Calculated properties

At the r2SCAN level, Ba7Sr8MnO16 (space group C2/m, No. 12) (remark: the magnetic order is undecided) shows a total magnetic moment per formula unit of 5.00 μB. At the r2SCAN level, La3FeC4 (space group C2/m, No. 12) shows a total magnetic moment of 0.76 μB per formula unit. At the r2SCAN level, NiW23N48 (space group C2, No. 5) shows a net moment per formula unit of 0.00 μB. At the rVV10 level, Ag2MoBr6 (space group R-3) shows a total magnetic moment per formula unit of 2.00 μB.